Calculated properties

With HISS, we obtain for Y2SeS (space group R3m) a cell volume V (hexagonal axes) of 269.3 Å³ and a number of formula units Z of 3.